## LuSc5SiSe3S2 (Cm)
PBEsol results
unit cell volume: 461.9 Å³
number of atoms in the cell: 24
volume per atom: 19.25 Å³

## Ca2PdTiO6 (P21/m)
r2SCAN results
unit cell volume (Z = 4): 450.8 Å³
volume per atom: 11.27 Å³

## Heusler-type Mn3Si
r2SCAN results
unit cell volume (Z = 4): 179.8 Å³
volume per atom: 11.24 Å³

## CsK2As7P4 (P-1)
r2SCAN+rVV10 results
unit cell volume: 835.8 Å³
number of formula units Z: 2

## cuprite-type Ag2O
PBE+U results
unit cell volume: 113.1 Å³
number of formula units Z: 2

## Ta5VS4 (Aem2)
r2SCAN+rVV10 results
unit cell volume (Z = 4): 715.6 Å³

## GaSiO3 (P-31m)
SCAN+rVV10 results
unit cell volume (Z = 2): 114.2 Å³

## LaHTe (P63/mmc)
r2SCAN+rVV10 results
unit cell volume: 136.3 Å³
number of formula units Z: 2

## Hg3BeSe4 (I-42m)
r2SCAN+rVV10 results
unit cell volume (Z = 2): 405.3 Å³

## KCoF4 (Amm2)
PBE+U results
unit cell volume: 564.8 Å³
number of formula units Z: 6

## Hg4MgSe4Te (Imm2)
r2SCAN results
unit cell volume: 605.3 Å³
number of formula units Z: 2
volume per atom: 30.26 Å³

## CdZnS2 (Pmn21)
LDA results
unit cell volume: 167.3 Å³
number of formula units Z: 2

## Th3C2S2 (R-3m)
r2SCAN+rVV10 results
unit cell volume (hexagonal axes, 21 atoms): 489.7 Å³
volume per atom: 23.32 Å³

## KSePS (Cc)
PBEsol results
unit cell volume (Z = 4): 450.0 Å³

## TiRuO4 (Cmmm)
SevenNet-0 (machine-learned potential) results
unit cell volume (12 atoms): 130.2 Å³

## V2CoNiSi8 (C2/m)
PBEsol results
unit cell volume (Z = 2): 331.2 Å³
volume per atom: 13.80 Å³

## W18O49 (P2/m)
revTPSS results
unit cell volume (67 atoms): 894.4 Å³

## MgCu2SiS2TeSe (P1)
PET-OMat-S (machine-learned potential) results
unit cell volume (Z = 1): 175.1 Å³

## Li3TaSSe3 (R3m)
PBEsol results
unit cell volume (hexagonal axes): 700.8 Å³
number of atoms in the cell: 24

## Cu4Ge (P4/nbm)
PBEsol results
unit cell volume (Z = 2): 132.0 Å³

## Zr3Al4 (Immm)
r2SCAN results
unit cell volume (14 atoms): 264.5 Å³
volume per atom: 18.90 Å³

## MgZr3N (C2/m)
r2SCAN results
unit cell volume: 373.2 Å³
number of atoms in the cell: 20

## BaIrZn3 (P4/nmm)
r2SCAN results
unit cell volume (10 atoms): 230.8 Å³
volume per atom: 23.08 Å³

## La2Fe5Co12 (R-3m)
r2SCAN results
unit cell volume (hexagonal axes): 771.8 Å³
number of formula units Z: 3